DFT results

At the LDA level, orthorhombic AgCNS (Pnnm) shows a volume of the conventional unit cell (Z = 4) of 292.5 Å³.
At the r²SCAN level, K5CuSb2 (#166) shows a conventional cell volume (hexagonal axes) of 858.7 Å³ and a number of formula units Z of 3.
At the r²SCAN level, Li4SrAs2 (#166) shows a volume of the unit cell (hexagonal axes, 21 atoms) of 403.2 Å³.
According to PBEsol, MgPbZn4S6 (R3m) has a cell volume V (hexagonal axes, Z = 3) of 800.3 Å³ and a volume per atom of 22.23 Å³.
According to MACE-MPA-0 (machine-learned potential), Ba2Mg2AgAu3Zn2 (#5) has a cell volume of 491.7 Å³, a number of formula units Z of 2 and a volume per atom of 24.59 Å³.
According to PBEsol, Ba3Mg4O7 (#71) has a conventional cell volume (28 atoms) of 453.6 Å³ and a volume per atom of 16.20 Å³.
At the PBE+D3(BJ) level, TaWS2Se2 (P3m1) shows a unit-cell volume of 115.6 Å³ and a number of atoms in the cell of 6.
According to HSE06+D3, PdSiTe2 (#122) has a unit cell volume of 412.8 Å³, a number of atoms in the cell of 16 and a volume per atom of 25.80 Å³.